DFT results

Formula, Space group, Case, Method, Result
SrCu4SbP2, P4/mmm, -, r²SCAN, elastic stiffness C11 148 GPa; elastic stiffness C12 21.5 GPa; elastic stiffness C13 57.2 GPa; elastic stiffness C33 90.7 GPa; elastic stiffness C44 44.8 GPa; elastic stiffness C66 26.1 GPa
CaCoRuSi₂, I4̄m2, -, r²SCAN, position of the reflectivity dip 470 nm; dip reflectivity R_dip 37 %
W₂IrNi, Pmmm, lattice fixed to that of W₂IrPt, r²SCAN, mean nearest-neighbor separation 2.719 angstrom; ⟨d⟩ from the Ni site to its 12 NNs 2.768 angstrom
Ba₃Ce₂PaP₆, C2/m, -, r²SCAN+rVV10, N_5d(EF) of Ba in states/(eV·Ba atom) 0.034; N_5d(EF) of Ce in states/(eV·Ce atom) 0.019; N_4f(EF) of Ce in states/(eV·Ce atom) 5.20; N_6d(EF) of Pa in states/(eV·Pa atom) 0.013; N_5f(EF) of Pa in states/(eV·Pa atom) 0.050; N_3p(EF) of P in states/(eV·P atom) 0.010